Crystal; Space group; Case; Method; Result
GeRuS; Pmn21; electrons; HSE06 + SOC; "maximum S²σ/τ at room temperature 7.7 ×10¹⁰ W/(m K² s); maximum S²σ/τ at 600 K 27 ×10¹⁰ W/(m K² s); maximum S²σ/τ at 900 K 51 ×10¹⁰ W/(m K² s)"
Mg3Cd2HgSe6; P3m1; -; PET-MAD-S 1.6 (machine-learned potential); "lowest optical-branch frequency at the BZ center (negative for an imaginary mode) 23.08 cm-1; lattice thermal conductivity (κxx + κyy + κzz)/3 at room temperature 2.798 W m-1 K-1; 300 K lattice thermal conductivity (LTC) transverse to the c axis 3.566 W m-1 K-1; c-axis phonon thermal conductivity κph at room temperature 1.262 W m-1 K-1; average lattice thermal conductivity of the isotopically pure crystal at room temperature 2.913 W m-1 K-1"
Cs2P3Se6; P21/c; -; HSE06; "computed minimum direct energy gap 2.27 eV; computed band gap with SOC 2.18 eV"
La2MnPt3Sb4; P-4m2; -; r²SCAN; "d ln M/d ln V 0.46; bulk modulus B 103 GPa"
lanthanum cobaltite (LaCoO3); C2/c; (1-11)-oriented surface; r²SCAN; γ_surf 1.27 J m⁻²
Zr3PtCu2Al3; P-62m; -; r²SCAN; "EFG Vzz (Zr) -6.32 ×10²¹ V/m²; quadrupole asymmetry parameter for zirconium 0.38; absolute value of the nuclear quadrupole coupling constant of zirconium 26.9 MHz; max. NQR freq. (Zr) 7.85 MHz; EFG Vzz (Cu) -2.72 ×10²¹ V/m²; quadrupole asymmetry parameter for copper 0.00"
Sr4GaSn3; Pmm2; -; r²SCAN; "Ga–Sn nearest-neighbor distance 2.85 Å; minimum Sn–Sn interatomic distance 2.93 Å; Sr–Ga nearest-neighbor distance 3.40 Å; Sr–Sn nearest-neighbor distance 3.45 Å"
TaWSi4; P4/mmm; (110) surface, 4.6 Å film; LDA; E_vac − EF 4.92 eV
HfTcRuSb; F-43m; -; r²SCAN; "Hf–Ru nearest-neighbor distance 2.78 Å; Hf–Tc nearest-neighbor distance 2.78 Å; Tc–Sb nearest-neighbor distance 2.78 Å"
Ni4RuPt3; C2/m; -; r²SCAN; computed energy gap 0.00 eV
In3Sb2As; I4/mmm; -; AM05; density of states N(E) averaged over approximately EF ± 0.2 eV 0.577 states/eV per atom
Na2ScNpS4; P2/m; -; r²SCAN; E_f -1.95 eV/atom